Computed values

Task: estimate the BEEF-vdW result for Ti4C2GeAl in P-6m2, No. 187.
Answer: volume of the unit cell 109.6 Å³, number of formula units Z 1 and volume per atom 13.71 Å³